DFT results

## tetragonal yttrium bromide (YBr2) (#139)
r2SCAN+rVV10 results
ΔEf: -1.81 eV/atom